{"formula": "Ba2H2S", "sg": "P-3m1, #164", "case": "(11-20) surface, thickness t = 8.9 Å", "xc": "DFT-PBEsol", "surface electron affinity χ [eV]": 1.6}
{"formula": "HfMnCu4", "sg": "F-43m", "xc": "DFT-r2SCAN", "L* value": 80, "CIE a*": 0.00, "color parameter b*": 7, "CIELAB chroma": 7}
{"formula": "Y4GeTe3", "sg": "I4/mmm", "xc": "r²SCAN+rVV10", "DOS at EF [per eV per atom]": 0.37}
{"formula": "As3PSi2Zn2", "sg": "C2, #5", "case": "self-trapped electron polaron", "xc": "DFT-r2SCAN", "remark": "no self-trapped carrier was found", "self-trapping energy [eV]": 0.00}
{"formula": "MgTe", "sg": "Pmmn", "case": "(010) surface, 7.0 Å film", "xc": "DFT-r2SCAN", "surface electron affinity χ [eV]": 3.1}
{"formula": "CaNi4P2", "sg": "R-3m, #166", "xc": "DFT-r2SCAN", "calculated energy gap [eV]": 0.0}
{"formula": "Mg3RhCu2", "sg": "P-3m1", "case": "(10-10) surface, 11.4 Å film", "xc": "DFT-PBEsol", "remark": "doubtful", "DOS near EF (about ±0.2 eV) [states/eV per atom]": 0.386}
{"formula": "NbAu2/diamond(111) metal-semiconductor junction", "xc": "r²SCAN with HSE06 band edges", "remark": "this method failed its lab check", "n-type Schottky barrier height [eV]": 3.98, "p-type Schottky barrier height [eV]": 1.32}